Calculated properties

Q: What does r2SCAN give for LaAlGe [#194]?
A: The unit cell volume (Z = 2) is 142.1 Å³.

Q: What does rVV10 give for AuTlBr4 [#12]?
A: The unit cell volume (12 atoms) is 396.1 Å³ and the volume per atom is 33.01 Å³.

Q: What does PBEsol give for MnFePtNi9 [#99]?
A: The unit cell volume is 132.5 Å³ and the number of atoms in the cell is 12.

Task: estimate the r2SCAN result for NaP3O8 [#12].
Answer: unit cell volume 261.6 Å³, number of formula units Z 2 and volume per atom 10.90 Å³

Q: What does HSE06 give for Y2ScZn [#99]?
A: The unit cell volume (4 atoms) is 105.8 Å³.

Q: What does MACE-MPA-0 (machine-learned potential) give for TiRuNi3In3 [#38]?
A: The unit cell volume is 247.8 Å³ and the number of formula units Z is 2.

Task: estimate the r2SCAN result for RbTlGeCl5Br [#44].
Answer: unit cell volume (18 atoms) 500.8 Å³

Task: estimate the PBE result for Ca3Er2Ni17Ge8 [#38].
Answer: unit cell volume (Z = 2) 895.8 Å³